Simulation summary

formula	symmetry	system	method	remark	surface ionization potential [eV]
C16H6O8Zn2(10-1) surface	C2/c	O termination above CO and H, from the bulk band edges	HSE	-	8.79
Mg2ZnO3(10-12) surface	P-3m1	-	r²SCAN	-	5.21
Y2Cu2O5	Pnma	(010) surface, ending in Y over 2 O, from the bulk band edges	HSE	-	4.40
YScGeO5(110) surface	C2/c	O termination above YGeO, from the bulk band edges	r²SCAN	-	6.49
VIrGe	F-43m	(311) surface, ending in V over Ge, from the bulk band edges	HSE	-	5.07
MnFeV4O12(010) surface	C2	2 O termination above FeV2, from the bulk band edges	HSE	-	7.16
Sc2VO4(AsO4)	I-4m2	(110) surface, ending in 2 O over ScAs, from the bulk band edges	HSE	-	9.28
LiLa2TaO6(11-20) surface	R-3	5.7 Å thick film	HISS+SOC	-	7.25
C20H24N2O14Rb2(1-11) surface	P-1	H (out of HO2) termination above O (out of HO), a half layer of H, HO, H (out of HO), 2 O (out of HO2) and H, from the bulk band edges	HSE	-	6.52
Ac2S2Te(10-11) surface	P-3m1	11.1 Å thick film	TASK	-	2.57
RbPrTe4	P4/nbm	(100) surface, ending in 2 Te over RbPr, from the bulk band edges	HSE	4f levels left out	4.34
VS3(101) surface	Pnnm	-	r²SCAN	-	5.84